compound	space group	system	functional	Sommerfeld parameter γ [mJ/(mol K²)]
AuNi2InSb	P3m1	-	PBEsol+DMFT	5.740
SnNi7	Fm-3m	-	PBEsol+DMFT	78.720
Al4Ni5Co3	P3m1	-	PBEsol+DMFT	64.85
CuPt2Mo	P4/mmm	(110) surface plane, 3.9 Å film	PBEsol+DMFT	11.772
PtIrCu2	Fm-3m	-	PBEsol+DMFT	15.916
MnIr	P4/mmm	+2.4% shear strain between [110] and [001]	PBEsol+DMFT	22.06
Sc3CoAl3SiGe	P-6	-	PBEsol+DMFT	7.650
AuPd5	P4/mmm	-	PBEsol+DMFT	28.302
Co4MoHf5	P4/mmm	+4.5% shear strain between [100] and [001]	PBEsol+DMFT	43.10
Fe3B2	P4/mbm	(101) surface plane, 3.8 Å film	PBEsol+DMFT	78.60
CaNi4Sb2	I4/mcm	-	PBEsol+DMFT	12.999
TiSe	Cmme	-	PBEsol+DMFT	3.274
NiAu4In	P4/mmm	-	PBEsol+DMFT	10.650
Co3Ge2	R-3m	(10-11) surface plane, 8.3 Å film	PBEsol+DMFT	39.870
MoHfTi2C4	P2/m	-	PBEsol+DMFT	7.808
Ti5Ga	Cmmm	-	PBEsol+DMFT	25.536
Ga2ZnNiLa	I-4m2	-	PBEsol+DMFT	9.610
LaNbPO	P4/nmm	(100) surface, 10.0 Å film	PBEsol+DMFT	6.992
V5S4	I4/m	-	PBEsol+DMFT	18.972
Mo2AsP	Pmm2	4 + 4 superlattice	PBEsol+DMFT	4.560
FeCr3Hf2	R-3m	-	PBEsol+DMFT	21.384
Pd4Sr2Si3	I-4m2	-	PBEsol+DMFT	16.011
CoRh5	P-3m1	+1% biaxial strain in the (0001) plane, other dimensions held	PBEsol+DMFT	38.472
Fe2RuTa	P4/mmm	-	PBEsol+DMFT	35.020